First-principles data

Q: What does r²SCAN+rVV10 give for C7H10B2O5 (space group P-1)?
A: The effective mass of electrons is 4.60 m_0.

Task: estimate the HISS+SOC result for SrZrP$_2$O$_8$ (space group P$\bar{3}$, no. 147).
Answer: effective mass of electrons 0.80 m_0

Task: estimate the r2SCAN result for HfZrN$_2$O (space group I4mm, no. 107) (remark: doubtful).
Answer: effective mass of electrons 0.36 m_0

Task: estimate the PBEsol result for KInP$_2$S$_7$ (space group C2, no. 5) (at 1 GPa).
Answer: effective mass of electrons 1.14 m_0

Q: What does r²SCAN+U give for AuV$_2$O$_6$ (space group Ibam, no. 72)?
A: The effective mass of electrons is 5.80 m_0.

Q: What does r2SCAN give for ordered Si$_{0.5}$Ge$_{0.5}$N (space group Pmn2$_1$, no. 31) (remark: doubtful: two programs disagree under PBEsol)?
A: The effective mass of electrons is 0.42 m_0.

Q: What does r2SCAN give for Li$_5$InCl$_8$ (space group F$\bar{4}$3m, no. 216)?
A: The effective mass of electrons is 0.46 m_0.

Q: What does r²SCAN+U give for CoFeCrO$_4$ (space group Imma, no. 74)?
A: The effective mass of electrons is 9.30 m_0.

Task: estimate the r²SCAN+rVV10 result for orthorhombic Cs2ZnTiS4 (space group Fddd, no. 70).
Answer: effective mass of electrons 2.30 m_0

Task: estimate the r²SCAN+rVV10 result for monoclinic Cs3Ac2US6 (space group C2/m, no. 12).
Answer: effective mass of electrons 0.53 m_0

Task: estimate the LDA result for YAlO$_2$S (space group P4mm, no. 99).
Answer: effective mass of electrons 0.44 m_0

Q: What does r²SCAN+rVV10 give for RbSnBr$_2$F (space group P2$_1$/m, no. 11)?
A: The effective mass of electrons is 0.56 m_0.

Task: estimate the LDA result for LaScAl$_2$O$_6$ (space group P4/mmm, no. 123) (m/n superlattice, m = 1, n = 1).
Answer: effective mass of electrons 0.75 m_0

Q: What does r²SCAN+rVV10 give for C$_{16}$H$_{22}$N$_8$NiO$_{10}$ (space group P$\bar{1}$, no. 2)?
A: The effective mass of electrons is 8.20 m_0.

Q: What does r2SCAN give for Cu$_4$ScInAl$_2$S$_4$Se$_4$ (space group C2, no. 5) ((100) biaxial strain, ε = +2%)?
A: The effective mass of electrons is 0.20 m_0.

Task: estimate the r²SCAN+rVV10 result for AmICl (space group Pnma).
Answer: effective mass of electrons 0.51 m_0

Q: What does r2SCAN give for Zn$_4$Bi$_2$IBr (space group I$\bar{4}$, no. 82)?
A: The effective mass of electrons is 0.06 m_0.

Q: What does r²SCAN+D3(BJ) give for SnZr$_2$Se$_3$S$_3$ (space group P1, no. 1)?
A: The effective mass of electrons is 0.47 m_0.

Q: What does PBEsol give for FrLiHgS2 (space group I-4m2) (on the lattice of FrLiHgSe2)?
A: The effective mass of electrons is 0.16 m_0.

Task: estimate the r2SCAN result for CsAuHgTeSe (space group Aem2, no. 39) (m/n superlattice, m = 1, n = 1).
Answer: effective mass of electrons 0.49 m_0

Q: What does r²SCAN+rVV10 give for C$_{13}$H$_9$BrN$_2$ (space group P$\bar{1}$, no. 2)?
A: The effective mass of electrons is 1.00 m_0.

Q: What does r2SCAN give for Ca$_2$CdN$_2$ (space group I4/mmm, no. 139)?
A: The effective mass of electrons is 0.85 m_0.

Task: estimate the HSE06 result for InAl4As4Sb (space group Cm).
Answer: effective mass of electrons 0.11 m_0

Task: estimate the TASK result for Ga$_5$Sb$_2$AsS$_3$ (space group Pmm2, no. 25).
Answer: effective mass of electrons 0.25 m_0

Q: What does PBEsol give for TiSi$_4$C$_5$ (space group I$\bar{4}$, no. 82)?
A: The effective mass of electrons is 0.93 m_0.

Q: What does LDA give for NaCuC$_2$ (space group P4/mmm, no. 123)?
A: The effective mass of electrons is 0.36 m_0.

Q: What does r2SCAN give for K$_2$CdAu$_4$S$_4$ (space group Ibam, no. 72)?
A: The effective mass of electrons is 0.46 m_0.

Q: What does r2SCAN give for Na$_6$W$_6$O$_{19}$(SeO$_3$)$_2$ (space group C2, no. 5)?
A: The effective mass of electrons is 11.00 m_0.

Task: estimate the revTPSS result for SrGaBO4 (space group Pnma).
Answer: effective mass of electrons 0.41 m_0

Q: What does PBEsol give for CsPdBr$_3$ (space group C2/c, no. 15)?
A: The effective mass of electrons is 0.74 m_0.

Task: estimate the r2SCAN result for Cd3Sc2Ge3O12 (space group Ia-3d).
Answer: effective mass of electrons 0.34 m_0

Q: What does r2SCAN give for LiBa$_2$PuO$_6$ (space group Fm$\bar{3}$m, no. 225)?
A: The effective mass of electrons is 22.00 m_0.